Task: estimate the DFT-r2SCAN result for a (001)-oriented surface of brookite (titanium dioxide) (outermost layer O, subsurface O and Ti).
Answer: outward displacement of the outermost O atoms relative to the slab centre 0.15 angstrom

Task: estimate the DFT-r2SCAN result for the (100) surface of Fe3Ir (space group Fm-3m) (ending in half a plane of Fe over FeIr).
Answer: outward displacement of the outermost Fe atoms relative to the slab centre -0.11 angstrom